With r2SCAN + SOC, we obtain for conduction electrons in BiSrO₃ (C2/c, No. 15) (remark: The undoped crystal's own electrons and holes change the coefficient by 10 μV/K or more up to 10¹⁸ per cm³ at 900 K, and the second set's often at heavier doping and lower temperature too. Those values hang on the gap, and on giving electrons and holes the same relaxation time. r2SCAN usually makes a gap too narrow. HSE06 gives these bands a gap of 1.29 eV) a Seebeck coefficient at 900 K (doping 1e+18 per cm³) of -360 μV/K, a Seebeck coefficient at 900 K (doping 1e+19 per cm³) of -399 μV/K, a Seebeck coefficient at 900 K (doping 1e+20 per cm³) of -219 μV/K and a Seebeck coefficient at 900 K (doping 1e+21 per cm³) of -80 μV/K.
Calculations on VPd5Pt4 (C2/m) with DFT (r2SCAN) yield a formation energy of -0.22 eV per atom.
With DFT (r2SCAN), we obtain for RhFeHfSc (P4mm, No. 99) a sizes of spin moments (with spin-orbit coupling, Fe) of 0.83 μB.
With HSE06 + SOC, we obtain for holes in ordered Mg₀.₂₅Zn₀.₇₅Se (I4̄2m, No. 121) a Seebeck coefficient at 600 K (doping 1e+18 per cm³) of 621 μV/K, a Seebeck coefficient at 600 K (doping 1e+19 per cm³) of 423 μV/K, a Seebeck coefficient at 600 K (doping 1e+20 per cm³) of 234 μV/K and a Seebeck coefficient at 600 K (doping 1e+21 per cm³) of 94 μV/K.
Calculations on holes in ordered Ag₂Te₀.₇₅Se₀.₂₅ (P1, No. 1) with HSE06 + SOC yield a highest power factor over relaxation time (300 K) of 9.7 ×10¹⁰ W/(m K² s), a highest power factor over relaxation time (600 K) of 19 ×10¹⁰ W/(m K² s) and a highest power factor over relaxation time (900 K) of 27 ×10¹⁰ W/(m K² s).
Calculations on Bi₂Rh₂VY (Pmn2₁, No. 31) with DFT (r2SCAN) yield a distance to the next valence band of 0.04 eV.
With DFT (r2SCAN), we obtain for ordered Sr₁.₅Ca₃.₅Zn₂ (C2/m, No. 12) an energy above hull of 58 meV/atom, a cohesive energy of 1.94 eV/atom and a density of 2.69 g/cm³.
Calculations on IrRuLaP₂ (P4/nmm, No. 129) with DFT (r2SCAN) yield a states at the Fermi level per eV per atom of its element (La 5d) of 0.37, a states at the Fermi level per eV per atom of its element (La 4f) of 0.049, a states at the Fermi level per eV per atom of its element (Ru 4d) of 0.37, a states at the Fermi level per eV per atom of its element (Ir 5d) of 0.19 and a states at the Fermi level per eV per atom of its element (P 3p) of 0.16.
With DFT (LDA), we obtain for TaVSiC₃ (P3m1, No. 156) a density of states within about 0.2 eV of the Fermi level of 0.485 states/eV per atom.
Calculations on Ho₂SrS₄ (Pnma, No. 62) (T/K = 600) with DFT (r2SCAN) yield a frequency below which heat is carried in 100 nm grains (50%) of 49 cm-1 and a frequency below which heat is carried in 100 nm grains (90%) of 114 cm-1.
With r2SCAN+rVV10, we obtain for LiPaTiSe4 (Imma) a sizes of spin moments (with spin-orbit coupling, Pa) of 0.51 μB, a sizes of spin moments (with spin-orbit coupling, Ti) of 1.08 μB and a net spin moment (with spin-orbit coupling) of 1.93 μB per formula unit.
Calculations on PtOsNb₆ (Pm3̄, No. 200) with DFT (r2SCAN) yield a reflectance (450 nm) of 62 %, a reflectance (550 nm) of 66 %, a reflectance (633 nm) of 67 % and a reflectance (650 nm) of 68 %.
With hybrid DFT (HSE06), we obtain for AlAg₂NaCl₆ (R3, No. 146) a calculated band gap of 4.30 eV.
Calculations on PbCoPa (F4̄3m, No. 216) (temperature: 900, bands: hse06, carriers: holes, doping: 19) with perturbation theory (r2SCAN) yield an electronic permittivity, as AMSET was given it of 29.9.
Calculations on Rb₃InO₆H₆ (R3̄c, No. 167) with DFT (r2SCAN) yield an energy above hull of 0.0 meV/atom, a cohesive energy of 3.65 eV/atom and a density of 3.63 g/cm³.
With rMS-RPBEl, we obtain for MnRb₂CsO₄ (I4̄2m, No. 121) (under 1 GPa) a largest spin moment on one atom of 1.632 μB.